r2SCAN+rVV10 gives orthorhombic CaTiO3(100) with a monoclinic HfSe3(001) overlayer a work of separation (WoS) of 0.388 J/m², a minimum interfacial distance of 3.21 Å and an interface dipole Δ of -0.189 eV.